Q: What does r²SCAN give for Al₃ZnAg₄Sr₂ (P4̄m2, #115)?
A: The free-carrier plasma energy without interband screening is 5.17 eV, the minimum unscreened plasma energy over polarizations is 4.73 eV, the energy of the lowest-lying plasmon is 9.51 eV, the −Re(ε)/Im(ε) at a wavelength of 633 nm is 1.0, the solar absorptance of an opaque sample is 26 % and the visible light transmittance of a 10 nm film is 33 %.

Q: What does r2SCAN+rVV10 give for C₅H₆Br₂N₂O₂ (Pnma, #62)?
A: The m_e* along a is 0.81 mₑ and the c-axis electron effective mass is 46 mₑ.

Task: estimate the r²SCAN result for Pt₄NiFe₅ (Pmmm, #47).
Answer: elastic stiffness C11 374 GPa, elastic stiffness C12 161 GPa, elastic stiffness C13 104 GPa, elastic stiffness C22 309 GPa, elastic stiffness C23 171 GPa and elastic stiffness C33 346 GPa

Task: estimate the r2SCAN+rVV10 result for I-42d ZnSnP2(100) on I-42d MgGeP2(001).
Answer: shortest interatomic distance across the interface 2.33 angstrom

Q: What does r2SCAN+rVV10 give for Ca5MgSe6 (C2/m) (at 600 K)?
A: The cubic anharmonic force as a percentage of the harmonic force at classical thermal displacements is 26 and the four-phonon share of heat-carrying phonon scattering in per cent is 20.

Q: What does r2SCAN+U give for CuY₂B₄O₁₀ (P2₁/c, #14)?
A: The hull distance is 2 meV per atom and the density ρ is 4.78 g/cm³.

Q: What does r2SCAN with HSE06 band edges give for the a-ZrO₂/crystalline W₃Al interface, with 4.5 interfacial O atoms per nm² (remark: a learned potential made the glass; doubtful)?
A: The p-type barrier height is 3.888 eV.

Task: estimate the r2SCAN shifted to the HSE06 gap result for Sc₃PtLi₃O₈ (R3̄m, #166).
Answer: ordinary index n_o at 589 nm (E ⊥ c) 2.12 and refractive index n_c at 589 nm 1.95

Task: estimate the r2SCAN+U shifted to the HSE06 gap result for WYO₄ (Cmmm, #65).
Answer: static index of refraction (electronic only) 2.21, electronic dielectric constant 4.88, n at 589 nm 2.31, double refraction at long wavelengths 0.285, birefringence value (Δn) at λ = 589 nm 0.342 and E_onset (direct absorption, α = 1/μm) 3.41 eV

Task: estimate the r²SCAN result for Al₂Au₄La₃ (C2/m, #12).
Answer: bulk modulus K 82 GPa

Task: estimate the r2SCAN+U result for tetragonal La2CoO4 (I4/mmm).
Answer: elastic stiffness C11 275 GPa, elastic stiffness C12 71.1 GPa, elastic stiffness C13 102 GPa, elastic stiffness C33 282 GPa, elastic stiffness C44 60.7 GPa and elastic stiffness C66 60.4 GPa

Task: estimate the r2SCAN-L result for ordered In₀.₅Ga₀.₅As (R3̄m, #166) (+1.5% biaxial strain in the (11-20) plane, other dimensions held).
Answer: electronic density of states near the Fermi level (within about 0.2 eV) 0.584 states/eV per atom and average band velocity magnitude at E_F 7.032 10⁵ m/s

Q: What does r²SCAN give for AuFr₃Si₄ (Pmmn, #59)?
A: The atomic volume is 37.1 A^3/atom.

Task: estimate the r2SCAN+rVV10 result for ordered In₀.₂₅Ga₀.₇₅Sb (P4̄3m, #215).
Answer: bulk modulus K 53 GPa

Task: estimate the r²SCAN result for SrCm₂O₄ (Cmcm, #63).
Answer: total magnetization 0.00 μB per formula unit

Q: What does GFN1-xTB (tight binding) give for B₄P₂AsSb (P4̄m2, #115) (-4.5% uniaxial strain along [001])?
A: The calculated direct gap E_g,dir is 0.782 eV.

Q: What does r2SCAN+rVV10 give for Pt₂TaSe₃ (P2₁/m, #11)?
A: The mean Pt Bader volume is 19.3 Å^3, the mean Ta Bader volume is 12.7 Å^3 and the mean Se Bader volume is 25.8 Å^3.

Q: What does r²SCAN give for the 193Ir Mössbauer effect in IrNiCs₂O₆ (P3̄m1, #164)?
A: The Ir Mössbauer isomer shift with respect to iridium metal is 1.02 mm/s.

Q: What does PBEsol give for ε-InAu₃ (at 6 GPa) (remark: without LO-TO splitting)?
A: The ω_max(Γ) is 173 cm-1.

Q: What does LDA give for ordered MgS₀.₆Te₀.₂Se₀.₂ (Imm2, #44) (remark: doubtful: it includes the strain energy of another functional's geometry)?
A: The E_form is -1.33 eV per atom.

Q: What does r²SCAN give for In₃PtLa (I4mm, #107)?
A: The real part ε_1 of the complex permittivity for 633 nm light is -2.2 and the imaginary part of the relative permittivity at 633 nm is 18.

Task: estimate the r2SCAN+SOC result for HgKPS₄ (P2₁/m, #11).
Answer: valence-band spin splitting 0.00 meV, spin-splitting parameter α of the valence band 0.00 eV Å, CB spin splitting 0.00 meV and SOC-induced spin-splitting parameter α (conduction band) 0.00 eV Å

Q: What does vdW-DF2 give for a (110) slab of V₃SiC (Cmcm, #63) (11.5 Å film)?
A: The calculated bandgap energy is 0.00 eV.

Task: estimate the r²SCAN result for MnPd9Sn2 (P4/mmm).
Answer: local magnetic moment on Mn 4.21 Bohr magnetons